Computed values

formula & symmetry & system & functional & remark & result \\
\hline
amorphous GeO2 on monolayer MoSe2 & - & - & r2SCAN with hybrid band edges & a learned potential made the glass; this method failed its lab check & electron barrier 0.182 eV; hole barrier 4.664 eV \\
SrZn2As2 & P-3m1 & - & r²SCAN & without LO-TO splitting & top optical phonon 194 cm-1 \\
Fe3NiPt6 & P2_1/m & - & r²SCAN & - & magnetisation 1.10 T; spin polarisation at Fermi level -49 % \\
ZrNi5 & P6/mmm & - & r²SCAN & - & mean Bader charge (Zr) 1.77 e; mean Bader charge (Ni) -0.35 e \\
Ca2WO5 & C2 & at 300 K & r²SCAN & - & lattice thermal conductivity 5.0 W/(m K); isotopically pure lattice thermal conductivity 5.0 W/(m K); lattice thermal conductivity in 100 nm grains 3.4 W/(m K); lattice thermal diffusivity 2.3 mm²/s; isochoric heat capacity 2.11 MJ/(m³ K); heat capacity weighted anharmonic linewidth percent of frequency 2.3 \\
Mo4W5 & C2/m & -3% biaxial strain in the (001) plane & r²SCAN & - & lattice constant a 9.200 Å; lattice constant b 4.342 Å; lattice constant c 8.248 Å; density 15.73 g/cm³; mean distance to the nearest neighbour 2.658 Å; shortest distance from Mo to its first shell of neighbours 2.654 Å \\
Sr4NiRuO8 & Cmmm & - & r²SCAN & - & bulk modulus 130 GPa \\
CaNb2O4 & Pbcm & at 600 K & r²SCAN & - & frequency below which heat is carried (50%) 109 cm-1; frequency below which heat is carried (90%) 272 cm-1 \\
MnH2I2 & C2/m & - & r2SCAN+U+rVV10 & - & energy above hull 15 meV/atom; density 3.86 g/cm³; formation energy with spin-orbit coupling -0.483 eV/atom \\
H2Cd2O3 & - & sheet & HSE06 & - & ionization energy 4.6 eV \\
Sr3SeF3 & R-3 & - & r²SCAN & - & field gradient Vzz (F) -0.98 ×10²¹ V/m²; field gradient's asymmetry (F) 0.26 \\
Hf2ZrNbN4 & P3m1 & - & MACE-MPA-0 (machine-learned potential) & - & energy of formation -1.6 eV/atom \\
TlBa2Nb3O10 & P4/mmm & - & r²SCAN & - & theoretical least direct gap 2.33 eV; theoretical band gap with spin-orbit coupling 1.93 eV \\
Cs6K3GaSb4 & P6_3/mmc & - & r2SCAN+rVV10 & - & mean phonon frequency (Cs) 50 cm-1; mean phonon frequency (K) 104 cm-1; mean phonon frequency (Ga) 138 cm-1; mean phonon frequency (Sb) 78 cm-1 \\
C6H4Ag2N4 & P2_1/c & negative charge carriers (e⁻) & HSE06 + spin-orbit coupling & - & highest power factor over relaxation time (300 K) 6.9 ×10¹⁰ W/(m K² s); highest power factor over relaxation time (600 K) 13 ×10¹⁰ W/(m K² s); highest power factor over relaxation time (900 K) 18 ×10¹⁰ W/(m K² s) \\
layered Li2MnO3 & C2/m & - & r2SCAN+U & - & bulk over shear modulus 1.39; longitudinal sound speed 7.96 km/s; transverse sound speed 4.82 km/s; mean sound speed 5.33 km/s; Debye temperature 786 K; minimum lattice thermal conductivity 2.4 W/(m K) \\
bcc Ra (111)/rhombohedral Bi2Te2Se (0001) junction & - & - & r2SCAN+rVV10 & this method failed a lab check: work of separation & work of separation 0.83 J/m² \\
terbium oxide hydroxide & P2_1/m & positive charge carriers (holes) & r2SCAN + spin-orbit coupling & - & Seebeck coefficient at 900 K (doping 1e+18 per cm³) 757 μV/K; Seebeck coefficient at 900 K (doping 1e+19 per cm³) 559 μV/K; Seebeck coefficient at 900 K (doping 1e+20 per cm³) 363 μV/K; Seebeck coefficient at 900 K (doping 1e+21 per cm³) 185 μV/K \\
InSb2Se & C2/m & holes & HSE06 + spin-orbit coupling & - & Seebeck coefficient at 300 K (doping 1e+18 per cm³) 321 μV/K; Seebeck coefficient at 300 K (doping 1e+19 per cm³) 247 μV/K; Seebeck coefficient at 300 K (doping 1e+20 per cm³) 82 μV/K; Seebeck coefficient at 300 K (doping 1e+21 per cm³) 17 μV/K \\
Bi3AsO7 & C222_1 & - & r2SCAN shifted to the HSE06 gap + spin-orbit coupling & - & refractive index at long wavelengths 2.49; electronic permittivity 6.20; refractive index at 589 nm 2.65; birefringence at long wavelengths 0.049; birefringence at 589 nm 0.052; Abbe number 11 \\
wolframite-type nickel tungsten oxide & - & - & Boltzmann equation in r2SCAN+U & - & mean width of the phonons, as a share of their frequency, in r2SCAN+U at 300 K 1.6 % \\
Ho on InAs(001) & - & - & r2SCAN with HSE06 band edges & this method failed a lab check: a barrier's change between two contacts on one III–V crystal; this method failed a lab check: a barrier's change between two nitrides or other such compounds on Si or Ge; 4f levels left out & electron barrier -0.42 eV; hole barrier 0.67 eV \\
γ-CuMoO4 & P-1 & at 600 K & r²SCAN & - & median speed (heat carriers along the worst direction) 1.7 km/s; median lifetime (heat carriers along the worst direction) 3.3 ps \\
Zr2GaGe3 & Amm2 & - & r²SCAN & - & elastic constant (C44) 88.3 GPa; elastic constant (C55) 81.7 GPa; elastic constant (C66) 118 GPa \\
MgIn4Ga4(001) slab & I4/mmm & 4.7 Å film & HSE06 & doubtful & theoretical band gap 0.3 eV \\
YFeAl11 & C2/m & - & r²SCAN & - & bulk modulus 90 GPa \\
X2-erbium oxyorthosilicate & C2/c & - & r²SCAN & - & elastic constant (C44) 63.9 GPa; elastic constant (C55) 85.0 GPa; elastic constant (C66) 53.9 GPa; elastic constant (C15) -14.3 GPa; elastic constant (C25) -3.4 GPa; elastic constant (C35) 25.7 GPa \\
Rb2CuHgCl6 & I4/mmm & - & r2SCAN+U+rVV10 & - & energy of formation -1.4 eV/atom \\
In0.6875Ga0.3125As0.5625P0.4375/In0.3125Ga0.6875As0.8125P0.1875 on InP(001) & - & - & HSE06 + spin-orbit coupling & - & electron barrier from the first layer into the second 0.0131 eV; hole barrier from the first layer into the second -0.180 eV; theoretical first layer's gap 0.884 eV; theoretical second layer's gap 0.717 eV \\
K3NpPu2O9 & P-3m1 & - & r²SCAN & - & electron density of states mass 25 m_e; effective density of conduction states at 300 K 3.2e+21 per cm³; distance to the next conduction band of its spin 0.28 eV; hole density of states mass 24 m_e; effective density of valence states at 300 K 2.9e+21 per cm³; distance to the next valence band of its spin 0.02 eV \\
CaGeO3 perovskite & Pnma & +1% uniaxial strain along [001] & PBEsol & - & lowest optical phonon at the zone centre (negative if imaginary) 139.4 cm⁻¹; mean electronic relative permittivity 4.577; long-wavelength refractive index (mean over directions) 2.139 \\
CuScW2O8 & P-1 & negative charge carriers (e⁻) & HSE06 + spin-orbit coupling & - & Seebeck coefficient at 900 K (doping 1e+18 per cm³) -782 μV/K; Seebeck coefficient at 900 K (doping 1e+19 per cm³) -584 μV/K; Seebeck coefficient at 900 K (doping 1e+20 per cm³) -386 μV/K; Seebeck coefficient at 900 K (doping 1e+21 per cm³) -193 μV/K \\